r2SCAN meta-GGA gives MgSc₃N in C2/m an ωp of 1.58 eV, a Fermi velocity vF (rms) of 1.99 ×10⁵ m/s, a resistivity–mean free path product (ρλ) of 42.3 ×10⁻¹⁶ Ω m², a smallest intraband plasma frequency of 1.17 eV, a largest principal value of ωp of 1.77 eV and a ρλ product along the best axis of 33.5 ×10⁻¹⁶ Ω m².